Simulation summary

Within HSE, Cu2ZnGeTe2S2 (Fmm2) is found to have an E_mix (ref. Cu2ZnGeTe4 and Cu2ZnGeS4, both I-42m) of 60.84 meV/atom.